We ran r2SCAN+rVV10 on HS₂IO₈ (P2₁/c) and found that its energy above the convex hull is 0.0 meV/atom, its cohesion energy is 3.77 eV atom⁻¹, its volumetric mass density is 3.26 g/cc and its energy of formation including the spin-orbit interaction is -1.047 eV atom⁻¹.
We ran r2SCAN+U on Na2Ni2TeO6 (C2/m) and found that its energy above the convex hull is 0.0 meV/atom, its volumetric mass density is 5.00 g/cc and its energy of formation including the spin-orbit interaction is -1.543 eV atom⁻¹.
We ran r2SCAN+U+rVV10 on Mn₂Tl₃Br₃Cl₄ (Immm) and found that its energy above the convex hull is 49 meV/atom, its volumetric mass density is 5.36 g/cc and its energy of formation including the spin-orbit interaction is -1.206 eV atom⁻¹.
When Rb3WF8 (Cmc21) is calculated with r2SCAN+U, the energy above the convex hull is 0.0 meV/atom and the volumetric mass density is 4.74 g/cc.
When BiAu₂Na₄As (Amm2) is calculated with r²SCAN, the energy above the convex hull is 11 meV/atom, the cohesion energy is 2.55 eV atom⁻¹, the volumetric mass density is 6.49 g/cc and the energy of formation including the spin-orbit interaction is -0.499 eV atom⁻¹.
In the lab, FeF3 (hexagonal) shows a density of 3.52 g/cm³. When iron trifluoride (FeF₃) (Pm3̄m) is calculated with r2SCAN+U, the energy above the convex hull is 9 meV/atom and the volumetric mass density is 3.27 g/cc.
We ran r2SCAN+U on UTlNaBr₆ (P3̄1c) and found that its energy above the convex hull is 13 meV/atom and its volumetric mass density is 4.63 g/cc.
We ran r2SCAN+rVV10 on AuCaBr₄ (P2₁/c) and found that its energy above the convex hull is 53 meV/atom, its cohesion energy is 3.17 eV atom⁻¹, its volumetric mass density is 5.17 g/cc and its energy of formation including the spin-orbit interaction is -1.165 eV atom⁻¹.